First-principles data

Be2Y2BaAs4 (space group R-3m)
functional: r2SCAN+rVV10
modulus of rigidity: 43 GPa
E-modulus: 107 GPa

C12H7Br3O (space group P-1)
functional: r2SCAN+rVV10
Br 4p electron count per atom (filled states): 5.0
occupied Br 4p band centre relative to the VBM: -2.41 eV